Q: What does r2SCAN give for N₉Sc₆Ti₆Zn₈ (P3̄, #147)?
A: The unit cell volume (29 atoms) is 363.1 Å³ and the volume per atom is 12.52 Å³.

Q: What does HSE06 give for Ga₂Ge₂O₇ (C2/m, #12)?
A: The unit cell volume is 247.6 Å³ and the number of formula units Z is 2.

Q: What does PBEsol give for AlMg₄NbO₈ (F4̄3m, #216)?
A: The unit-cell volume (Z = 4) is 585.2 Å³.

Task: estimate the r2SCAN result for Ca₂Sb₆Th₃Y (C2/m, #12).
Answer: cell volume 772.8 Å³ and number of formula units Z 2

Task: estimate the r2SCAN+rVV10 result for Ce(AsO4)F (Pnma).
Answer: unit cell volume (Z = 4) 407.7 Å³

Q: What does r2SCAN give for Rh₂Th (P6₃/mmc, #194)?
A: The unit cell volume is 113.6 Å³, the number of formula units Z is 2 and the volume per atom is 18.93 Å³.

Task: estimate the r2SCAN result for N₅PRb₂ (Fmmm, #69).
Answer: cell volume V 641.1 Å³ and number of atoms in the cell 32

Q: What does r2SCAN give for Ge₇La₁₄Na₂Te₈ (R3̄m, #166)?
A: The unit-cell volume (hexagonal axes, Z = 3) is 3048 Å³.

Q: What does r2SCAN give for N₃Sc₄Si (P6₃/mmc, #194)?
A: The cell volume V (16 atoms) is 211.0 Å³ and the volume per atom is 13.19 Å³.

Q: What does PET-OMAD-S (machine-learned potential) give for WP2 (Cmc21)?
A: The conventional cell volume is 174.2 Å³, the number of formula units Z is 4 and the volume per atom is 14.52 Å³.

Task: estimate the r2SCAN result for C₃Cr₂V₂ (C2/m, #12).
Answer: unit cell volume 137.5 Å³ and number of formula units Z 2

Q: What does HSE06+D3 give for Cd₇HgTe₈ (F4̄3m, #216)?
A: The volume of the unit cell is 2141 Å³ and the number of formula units Z is 4.

Task: estimate the r2SCAN result for Co₂Si₃ (P6₃/mmc, #194).
Answer: cell volume V 125.3 Å³ and number of formula units Z 2

Task: estimate the r2SCAN result for Y3NiPt2Zn3 (P-62m).
Answer: unit cell volume (Z = 1) 169.7 Å³

Q: What does rev-vdW-DF2 give for PdSe₂Th (P3m1, #156)?
A: The unit-cell volume is 102.4 Å³ and the number of atoms in the cell is 4.

Q: What does r2SCAN give for Bi₂Cd₂KLi (Amm2, #38)?
A: The conventional cell volume is 371.5 Å³, the number of formula units Z is 2 and the volume per atom is 30.96 Å³.

Task: estimate the PBE result for CN₂Nb₂W (P3m1, #156).
Answer: volume of the unit cell (Z = 1) 65.06 Å³

Task: estimate the PET-MAD-S 1.6+D3(BJ) (machine-learned potential) result for Al₃B₅N₅P₃ (Cm, #8).
Answer: cell volume V (Z = 2) 346.8 Å³

Task: estimate the rigid-ion Morse (force field) result for TiSiO4 (C2).
Answer: unit cell volume 503.9 Å³, number of atoms in the cell 36 and volume per atom 14.00 Å³

Task: estimate the PBEsol result for Al₃InO₆ (Cm, #8).
Answer: volume of the unit cell 212.9 Å³, number of formula units Z 2 and volume per atom 10.65 Å³

Task: estimate the r2SCAN+rVV10 result for Cs2AgU3Se8 (Cm).
Answer: unit cell volume 999.0 Å³ and number of atoms in the cell 28

Task: estimate the r2SCAN result for B₄MoSc (Immm, #71).
Answer: unit-cell volume 109.3 Å³, number of formula units Z 2 and volume per atom 9.110 Å³

Q: What does r2SCAN give for MoNbSi (Pnma, #62)?
A: The volume of the conventional unit cell (Z = 4) is 185.8 Å³.

Task: estimate the SevenNet-0+D3(BJ) (machine-learned potential) result for AlAsGa₆P₆ (R3m, #160).
Answer: cell volume (hexagonal axes) 860.4 Å³, number of formula units Z 3 and volume per atom 20.49 Å³

Task: estimate the HSE06 result for indium bismuthide (InBi) (P6̄m2, #187) (remark: doubtful: it relaxed to a cell whose proportions differ from the given one's by over 8%).
Answer: unit-cell volume 58.48 Å³ and number of atoms in the cell 2

Q: What does PBEsol give for SnSeO5 (C2/c)?
A: The unit-cell volume (Z = 4) is 404.0 Å³.

Task: estimate the PBEsol result for CoPd₇ (Fm3̄m, #225).
Answer: volume of the unit cell 454.0 Å³, number of formula units Z 4 and volume per atom 14.19 Å³

Task: estimate the PBE result for TlSe-type InGaTe2 (I4/mcm).
Answer: unit cell volume 500.0 Å³, number of formula units Z 4 and volume per atom 31.25 Å³

Q: What does r2SCAN give for Cd₂Mg₂S₃Se (Pmm2, #25)?
A: The cell volume V (8 atoms) is 198.6 Å³.

Q: What does r2SCAN give for Bi6GaO12 (R-3)?
A: The unit-cell volume (hexagonal axes, Z = 3) is 824.2 Å³.

Task: estimate the PET-OMAD-S (machine-learned potential) result for AlSbV₆ (Pm3̄, #200).
Answer: cell volume V 111.8 Å³, number of formula units Z 1 and volume per atom 13.98 Å³

Task: estimate the PET-OMat-S (machine-learned potential) result for Co₂MoW (Cmmm, #65).
Answer: cell volume V (8 atoms) 104.3 Å³